When ScW2B4 (Immm, No. 71) is calculated with LDA, the unit cell volume (Z = 2) is 136.0 Å³.
We ran PET-OMAD-S (machine-learned potential) on Sc3CPb (Pm-3m, No. 221) and found that its cell volume is 91.45 Å³ and its number of atoms in the cell is 5.
When Sc2Ga2P2SbAs (Pmm2, No. 25) is calculated with SevenNet-0 (machine-learned potential) (remark: doubtful: it relaxed to a cell whose proportions differ from the given one's by over 8%), the unit cell volume is 208.4 Å³ and the number of formula units Z is 1.
We ran PET-OMAD-S+D3(BJ) (machine-learned potential) on H (hydrogen) (Cmmm, No. 65) (remark: doubtful: it relaxed to a cell whose proportions differ from the given one's by over 8%) and found that its unit-cell volume (4 atoms) is 57.32 Å³.
When Zn2SSe (Cm) is calculated with r2SCAN, the unit cell volume is 168.8 Å³, the number of atoms in the cell is 8 and the volume per atom is 21.10 Å³.
When C22H28N4O6 (P-1) is calculated with r2SCAN+rVV10, the unit cell volume (60 atoms) is 501.6 Å³ and the volume per atom is 8.360 Å³.
We ran r2SCAN on Co2InGe (Fm-3m, No. 225) and found that its unit cell volume (16 atoms) is 217.2 Å³ and its volume per atom is 13.58 Å³.
When CuC5 (Cmmm, No. 65) is calculated with r2SCAN+rVV10, the volume of the unit cell (24 atoms) is 319.9 Å³.